{"compound": "Pb2VF8", "space_group": "C2/m", "method": "r2SCAN+U", "cell volume per atom [A^3/atom]": 15.8}
{"compound": "Fr3BeCl5", "space_group": "I4/mcm", "method": "r2SCAN+rVV10", "cell volume per atom [A^3/atom]": 33.3}
{"compound": "Cs₃CrH₆", "space_group": "Fm-3m, No. 225", "method": "DFT (r2SCAN)", "cell volume per atom [A^3/atom]": 19.7}
{"compound": "Mg₆SiO₈", "space_group": "Fm-3m, No. 225", "method": "hybrid DFT (HSE06)", "cell volume per atom [A^3/atom]": 9.5}
{"compound": "CaPd₂Au₃", "space_group": "P6/mmm, No. 191", "method": "DFT (r2SCAN)", "cell volume per atom [A^3/atom]": 19.5}
{"compound": "Cu₀.₂₅₄Pd₀.₇₄₆", "space_group": "Fm-3m, No. 225", "system": "disordered solid solution", "method": "DFT (r2SCAN)", "cell volume per atom [A^3/atom]": 14.1}
{"compound": "In2AlN2P", "space_group": "Imm2", "method": "DFT (PBEsol)", "cell volume per atom [A^3/atom]": 14.1}
{"compound": "ordered SnS₀.₂Se₀.₈", "space_group": "I4/m, No. 87", "method": "DFT (PBEsol)", "cell volume per atom [A^3/atom]": 25.7}
{"compound": "ordered CdS₀.₈Se₀.₂", "space_group": "R3m, No. 160", "system": "+0.5% isotropic strain within the (0001) plane", "method": "PET-OMAD-S (machine-learned potential)", "cell volume per atom [A^3/atom]": 25.5}
{"compound": "NSe₂O", "space_group": "P-1, No. 2", "system": "0.5 GPa", "method": "r2SCAN+D3(BJ)", "cell volume per atom [A^3/atom]": 18.8}
{"compound": "FePt₂Zn", "space_group": "P4/mmm, No. 123", "system": "+2.4% isotropic strain within the (001) plane", "method": "MACE-MPA-0 (machine-learned potential)", "cell volume per atom [A^3/atom]": 14.6}
{"compound": "Ti₂CAs", "space_group": "R-3m, No. 166", "method": "DFT (PBEsol)", "cell volume per atom [A^3/atom]": 13.1}
{"compound": "BaNbO₂N", "space_group": "P4/mmm, No. 123", "method": "DFT (r2SCAN)", "cell volume per atom [A^3/atom]": 13.9}
{"compound": "Fe₂HfSb", "space_group": "Fm-3m, No. 225", "method": "DFT (r2SCAN)", "cell volume per atom [A^3/atom]": 15.1}
{"compound": "UNiBi₂", "space_group": "P4/nmm, No. 129", "method": "PET-OMat-S (machine-learned potential)", "remark": "not the ground state", "cell volume per atom [A^3/atom]": 23.8}
{"compound": "CoIr₃Ge₂", "space_group": "P-6m2, No. 187", "method": "DFT (PBEsol)", "cell volume per atom [A^3/atom]": 13.6}
{"compound": "PaFe2", "space_group": "P63/mmc", "method": "DFT (r2SCAN)", "cell volume per atom [A^3/atom]": 15.8}
{"compound": "SrCaAuBi", "space_group": "F-43m, No. 216", "method": "hybrid DFT (HSE06)", "cell volume per atom [A^3/atom]": 29.7}
{"compound": "Ta₃W₂Mo", "space_group": "Cmmm, No. 65", "method": "DFT (r2SCAN)", "cell volume per atom [A^3/atom]": 16.7}
{"compound": "Hf₆CoPt₂", "space_group": "Amm2, No. 38", "method": "DFT (r2SCAN)", "cell volume per atom [A^3/atom]": 19.1}
{"compound": "tetragonal EuVO₄", "space_group": "I4₁/amd, No. 141", "method": "DFT (r2SCAN)", "cell volume per atom [A^3/atom]": 13.9}
{"compound": "La3CoSn3", "space_group": "C2/m", "method": "DFT (r2SCAN)", "cell volume per atom [A^3/atom]": 28.9}
{"compound": "Be₃ZnSeTe₃", "space_group": "Pm, No. 6", "system": "+1% isotropic strain within the (100) plane", "method": "DFT (r2SCAN)", "cell volume per atom [A^3/atom]": 23.1}
{"compound": "Na₃InI₅Cl", "space_group": "P1, No. 1", "method": "DFT (r2SCAN)", "cell volume per atom [A^3/atom]": 36.0}